Computed values

When HfTi₂N₃ [Immm] is calculated with r2SCAN, the states at Fermi level with spin-orbit coupling is 0.40 per eV per atom and the cohesive energy with spin-orbit coupling is 6.85 eV/atom.
When Cl on S's site in FePS [P21/c] (in the growth that favours it most) is calculated with r2SCAN with HSE06 band edges, the formation energy with Fermi level in mid gap is 1.82 eV.
We ran r2SCAN on ZrTi3 [Pmm2] and found that its colour CIELAB (L*) is 83, its colour CIELAB (a*) is 1, its colour CIELAB (b*) is 3 and its colour CIELAB (C*) is 3.
When YSc2N3 [P-3m1] is calculated with r2SCAN, the hole mass (in the ab plane) is 0.50 m_e and the hole mass (along c) is 0.48 m_e.
We ran r2SCAN+rVV10 on C₁₇H₉Cl₂NO₃Pb(100) [P1̄] (Cl termination above H) and found that its surface energy is 0.2 J/m2.
When molybdenum dinitride(101̄2) [P6̄m2] (MoN termination above N) is calculated with r2SCAN, the work function is 4.1 eV.
We ran r2SCAN+rVV10 on C₁₀H₁₈N₂O₆Zn₂ [P2₁/c] and found that its electrons per atom (filled shells, C 2p) is 2.7, its band centre from the valence band top (filled shells, C 2p) is -5.04 eV, its electrons per atom (filled shells, O 2p) is 4.9 and its band centre from the valence band top (filled shells, O 2p) is -2.93 eV.
When Mg substituting for Y in double perovskite barium yttrium tantalate [Fm3̄m] (in the growth environment that most promotes this defect) is calculated with r2SCAN with HSE06 band edges (remark: The perfect crystal gains by a distortion that a defect or a carrier set off in another calculation, so it is probably unstable at 0 K, and these numbers are for the undistorted form), the formation energy with Fermi level at valence band top (charge -1) is 2.00 eV.
We ran r2SCAN on Cs₂₄Pr₇YO₂₄(112̄) [Cm] (remark: perhaps lowered by a distortion) and found that its surface energy is 0.2 J/m2.
When CaAu5Si2 [Immm] is calculated with r2SCAN, the volume is 19 Å³/atom.
When Ta3Mo2Sb2 [I4/mmm] is calculated with r2SCAN, the volume is 20 Å³/atom.
We ran r2SCAN+U on NiB₂S₄O₁₆ [C2/c] and found that its electrons per atom (filled shells, O 2p) is 4.8 and its band centre from the valence band top (filled shells, O 2p) is -3.27 eV.
When RuCu₃Ni₂ [P3m1] is calculated with r2SCAN, the net magnetic moment is 0.3 μB/atom.
We ran r2SCAN on Sr2AlS8O28 [P21/c] and found that its electrons per atom (filled shells, Al 3p) is 0.8, its band centre from the Fermi level (filled shells, Al 3p) is -6.99 eV, its electrons per atom (filled shells, S 3p) is 1.3, its band centre from the Fermi level (filled shells, S 3p) is -6.41 eV, its electrons per atom (filled shells, O 2p) is 4.8 and its band centre from the Fermi level (filled shells, O 2p) is -2.98 eV.
We ran r2SCAN + spin-orbit coupling on n-type carriers in sodium hydrosulfide [P2₁/m] and found that its highest power factor over relaxation time (300 K) is 4.7 ×10¹⁰ W/(m K² s), its highest power factor over relaxation time (600 K) is 15 ×10¹⁰ W/(m K² s) and its highest power factor over relaxation time (900 K) is 29 ×10¹⁰ W/(m K² s).
We ran r2SCAN+rVV10 on Ag₂ScTe₃ [P2₁/m] and found that its plasma frequency is 2.24 eV, its rms Fermi velocity is 3.77 ×10⁵ m/s, its resistivity times mean free path is 38.8 ×10⁻¹⁶ Ω m², its lowest plasma frequency is 1.34 eV, its highest plasma frequency is 3.29 eV and its resistivity times mean free path along best axis is 18.6 ×10⁻¹⁶ Ω m².
When In(SeH)Se [Pc] is calculated with r2SCAN+rVV10, the band centre from the valence band top (filled shells, Se 4p) is -2.61 eV.
We ran r2SCAN on La₃AgAl₃Si₂ [P6̄2m] and found that its mean interband ε2 from 800 to 2500 nm is 34.
We ran r2SCAN+rVV10 on molybdenum sulfide selenide [P3̄m1] and found that its lattice thermal conductivity in its best direction at 300 K by the Boltzmann equation in r2SCAN is 65.37 W/(m K).
When Gd₂SnI₂ [P3̄m1] is calculated with r2SCAN+rVV10, the field gradient Vzz (I) is -2.17 ×10²¹ V/m², the field gradient's asymmetry (I) is 0.00, the quadrupole coupling size (I) is 36.1 MHz and the highest NQR line (I) is 10.8 MHz.
We ran r2SCAN on Sn substituting for Si (site 4 of 4) in Ti3Mo2Si3 [Amm2] (16.7% Sn) and found that its lattice constant a is 5.068 Å, its lattice constant b is 12.76 Å, its lattice constant c is 7.552 Å, its mean distance from the doped site to its 11 nearest neighbours is 2.814 Å and its change in volume per atom is 3.518 %.
We ran HSE06+BSE on CuCNO [P6₃mc] and found that its binding energy of the lowest direct exciton is 0.628 eV, its reflectance at 589 nm is 12.42 % and its refractive index at 589 nm is 2.088.
We ran PBEsol on Sr₂Ag₂PAs [P6̄m2] (external pressure of 2 GPa) (remark: without LO-TO splitting) and found that its highest zone-center phonon frequency is 241 cm-1.
When Rb2MnO4 [Pnma] is calculated with r2SCAN+U, the rms displacement along one axis at 298 K (Rb) is 0.140 Å, the rms displacement along one axis at 298 K (Mn) is 0.112 Å and the rms displacement along one axis at 298 K (O) is 0.160 Å.